Simulation summary

With r2SCAN+rVV10, we obtain for Fr2NaPuI6 [Fm-3m] an energy above hull of 0.0 meV/atom, a density of 5.33 g/cm³ and a formation energy with spin-orbit coupling of -1.559 eV/atom.
With r2SCAN+U, we obtain for perovskite gadolinium nickelate [#62] an energy above hull of 0.0 meV/atom and a density of 8.08 g/cm³.
With r2SCAN+rVV10, we obtain for Cs2TbDyS4 [P-3m1] (remark: 4f levels left out) an energy above hull of 0.0 meV/atom and a density of 5.19 g/cm³.
With r2SCAN, we obtain for magnesium orthotitanate [#91] an energy above hull of 5 meV/atom, a cohesive energy of 5.94 eV/atom and a density of 3.55 g/cm³. In experiments on it, the density is 3.52 g/cm³ (tetragonal).
Calculations on KOsH2Br8 [P-1] with r2SCAN+rVV10 yield an energy above hull of 21 meV/atom, a cohesive energy of 2.69 eV/atom, a density of 4.16 g/cm³ and a formation energy with spin-orbit coupling of -0.520 eV/atom.
Calculations on B2 K4 O5 [#15] with r2SCAN yield an energy above hull of 0.0 meV/atom, a cohesive energy of 4.97 eV/atom and a density of 2.56 g/cm³.
Calculations on barium iron ruthenium oxide (Ba<sub>4</sub>FeRuO<sub>8</sub>) [#65] with r2SCAN+U yield an energy above hull of 0.0 meV/atom and a density of 6.40 g/cm³.
With r2SCAN, we obtain for magnesium cadmium neptunium oxide (MgCd<sub>2</sub>NpO<sub>6</sub>) [#14] an energy above hull of 0.0 meV/atom, a cohesive energy of 4.87 eV/atom, a density of 7.85 g/cm³ and a formation energy with spin-orbit coupling of -2.369 eV/atom.
Calculations on barium calcium indium phosphide (Ba<sub>2</sub>CaIn<sub>2</sub>P<sub>4</sub>) [#12] with r2SCAN+rVV10 yield an energy above hull of 12 meV/atom, a cohesive energy of 3.92 eV/atom and a density of 4.60 g/cm³.
Calculations on Fe4 Mg1 O16 P4 [#2] with r2SCAN+U yield an energy above hull of 45 meV/atom and a density of 3.67 g/cm³.
With r2SCAN+rVV10, we obtain for Br2 Cl4 Cs2 Pu1 [#139] an energy above hull of 28 meV/atom, a cohesive energy of 3.67 eV/atom, a density of 4.48 g/cm³ and a formation energy with spin-orbit coupling of -2.186 eV/atom.
With r2SCAN, we obtain for high quartz (silica) an energy above hull of 10 meV/atom, a cohesive energy of 6.46 eV/atom and a density of 2.44 g/cm³. When SiO2 (P6222) is measured, the cohesive energy is 1859 kJ/mol (β-quartz, 873 K, enthalpy of atomisation from thermochemical data) and the density is 2.533 g/cm³ (high quartz (hexagonal, called α in source), high-temperature form).
With r2SCAN, we obtain for K4OsO6 [R-3c] an energy above hull of 0.0 meV/atom, a cohesive energy of 4.16 eV/atom, a density of 3.94 g/cm³ and a formation energy with spin-orbit coupling of -1.565 eV/atom.
With r2SCAN+U, we obtain for KTl2CeCl6 [P21/c] an energy above hull of 26 meV/atom and a density of 4.03 g/cm³.
Calculations on NaLaMgH6 [P3] with r2SCAN yield an energy above hull of 24 meV/atom, a cohesive energy of 2.75 eV/atom and a density of 3.20 g/cm³.
Calculations on La2CoInO6 [P21/c] with r2SCAN+U yield an energy above hull of 28 meV/atom and a density of 7.27 g/cm³.
Calculations on cesium lanthanum tin bromide (CsLaSn<sub>2</sub>Br<sub>8</sub>) [#2] with r2SCAN+rVV10 yield an energy above hull of 99 meV/atom, a cohesive energy of 3.44 eV/atom, a density of 4.22 g/cm³ and a formation energy with spin-orbit coupling of -1.448 eV/atom.
Calculations on Ba4SiSb4 [P42/nmc] with r2SCAN+rVV10 yield an energy above hull of 33 meV/atom, a cohesive energy of 3.82 eV/atom, a density of 5.04 g/cm³ and a formation energy with spin-orbit coupling of -1.057 eV/atom.
Calculations on cesium neptunium bromide (Cs<sub>2</sub>NpBr<sub>8</sub>) [#12] with r2SCAN+rVV10 yield an energy above hull of 100 meV/atom, a cohesive energy of 3.15 eV/atom, a density of 3.97 g/cm³ and a formation energy with spin-orbit coupling of -1.484 eV/atom.
Calculations on calcium yttrium titanium oxide (CaYTi<sub>2</sub>O<sub>6</sub>) [#7] with r2SCAN+U yield an energy above hull of 1 meV/atom and a density of 4.67 g/cm³.
With r2SCAN, we obtain for K1 O8 Se2 Tb1 [#147] (remark: 4f levels left out) an energy above hull of 0.0 meV/atom and a density of 3.94 g/cm³.
With r2SCAN, we obtain for CsCoIO6 [P312] an energy above hull of 31 meV/atom, a cohesive energy of 3.55 eV/atom, a density of 4.65 g/cm³ and a formation energy with spin-orbit coupling of -0.903 eV/atom.
Calculations on As1 Ba1 Mo1 O6 [#149] with r2SCAN+U yield an energy above hull of 54 meV/atom and a density of 5.13 g/cm³.
Calculations on V4O5F7 [P1] with r2SCAN+U yield an energy above hull of 25 meV/atom and a density of 3.52 g/cm³.
Calculations on Ba2Zn3F10 [C2/m] with r2SCAN yield an energy above hull of 0.0 meV/atom, a cohesive energy of 4.41 eV/atom and a density of 5.37 g/cm³.
With r2SCAN, we obtain for Ra2Sc2O5 [Pbam] an energy above hull of 21 meV/atom, a cohesive energy of 6.12 eV/atom, a density of 6.98 g/cm³ and a formation energy with spin-orbit coupling of -3.323 eV/atom.
Calculations on CuV2(P2O7)2 [P21/c] with r2SCAN+U yield an energy above hull of 0.0 meV/atom and a density of 3.15 g/cm³.